Simulation summary

Crystal; Symmetry; Case; Functional; Remark; Result
MgIn2Ga; R3m; -; r2SCAN; -; "density 5.53 g/cm³; energy above competing phases 37 meV/atom; cohesive energy 2.41 eV/atom; states at Fermi level 0.25 per eV per atom"
arsenic replacing germanium or silicon at the interface between the Ge layer and the Si0.25Ge0.75(001) substrate; -; sheet concentration of 1.59×10¹⁴ atoms/cm²; HSE06; the alloy is an ordered stand-in; "segregation energy (from the interior of Si0.25Ge0.75) -0.01 eV; segregation energy (from the interior of Ge) -0.04 eV; partition energy (inside Ge less inside Si0.25Ge0.75) 0.04 eV"
Y2MnGaC; P4/mmm; -; r2SCAN; -; "plasma frequency 3.39 eV; rms Fermi velocity 4.58 ×10⁵ m/s; resistivity times mean free path 21.0 ×10⁻¹⁶ Ω m²; lowest plasma frequency 2.89 eV; highest plasma frequency 3.61 eV; resistivity times mean free path along best axis 19.2 ×10⁻¹⁶ Ω m²"
Y6AgS5; C2/m; -; r2SCAN; -; "absorption of a small sphere in water (400 to 700 nm) 43 μm²/μm³; absorption of a small sphere in water (700 to 1350 nm) 4.9 μm²/μm³"
Al(111) on top of zinc blende-structured BP(110); -; -; r²SCAN+rVV10; this method failed its lab check; "work of separation 1.70 J/m²; work of adhesion (at most twice the metal's surface energy) 1.70 J/m²; contact angle 50 degrees"
cubic diamond (C); -; substitutional Sn dopant adjacent to a substitutional Ge dopant; HSE06; "Ge_C–Sn_C(+1) may not be converged; Ge_C–Sn_C(0) may not be converged"; "transition level above valence band (+1/0) 1.35 eV; transition level below conduction band (+1/0) 3.96 eV"
Zn2Ga; Cmcm; -; r2SCAN; -; "field gradient Vzz (Ga) -6.04 ×10²¹ V/m²; field gradient's asymmetry (Ga) 0.66; quadrupole coupling size (Ga) 25.0 MHz; highest NQR line (Ga) 13.4 MHz"
MgHfPtZn; F-43m; -; PBEsol+SOC; -; lowest optical phonon at the zone centre (negative if imaginary) 97.36 cm⁻¹
K2Np3SnS8; R3m; -; HSE06; -; theoretical band gap 1.98 eV
YIr4B4; P42/n; -; r²SCAN + SOC; The undoped crystal's own electrons and holes change the coefficient by 10 μV/K or more up to 10²¹ per cm³ at 300 K, up to 10²¹ at 600 K and up to 10²¹ at 900 K, and the second set's often at heavier doping and lower temperature too. Those values hang on the overlap, and on giving electrons and holes the same relaxation time. r2SCAN can close a real gap. HSE06 gives these bands no gap; "undoped conductivity over relaxation time (300 K) 100 ×10¹⁸ per Ω m s; undoped conductivity over relaxation time (600 K) 98 ×10¹⁸ per Ω m s; undoped conductivity over relaxation time (900 K) 97 ×10¹⁸ per Ω m s"
Cs13Nb2In6As10; P-1; -; r²SCAN+rVV10; -; site moments (Nb) 0.04 μB
film of α-Ta(110) on cubic CuBr(110); -; -; r²SCAN+rVV10 with HSE06 band edges; this method failed a lab check: a barrier's change between two metals on one substrate; "electron barrier 1.18 eV; hole barrier 1.00 eV"